Calculated properties

According to r2SCAN+U, tetragonal AlNiAtO6 (#102) has a cell volume per atom of 10.7 Å^3/atom.

According to r2SCAN+U, monoclinic MoCrGa2O6 (#15) has a cell volume per atom of 11.3 Å^3/atom.

At the r2SCAN+SOC level, orthorhombic Mo5Al (#65) shows a cell volume per atom of 15.5 Å^3/atom.

According to HISS+SOC, tetragonal In4TaHf (#123) (biaxially strained by -1% in the (001) plane) has a cell volume per atom of 21.8 Å^3/atom.

At the r2SCAN+U level, monoclinic NpMnNa2Cl8 (#10) shows a cell volume per atom of 26.7 Å^3/atom.

According to r2SCAN+U+rVV10, monoclinic MnNa2Br6 (#14) has a cell volume per atom of 26.3 Å^3/atom.

According to DFT (PBEsol), tetragonal In4Mn2Sc (#139) has a cell volume per atom of 19.2 Å^3/atom.

At the DFT (r2SCAN) level, trigonal HgZnTe2 (#156) (biaxially strained by +3% in the (11-20) plane) shows a cell volume per atom of 33.1 Å^3/atom.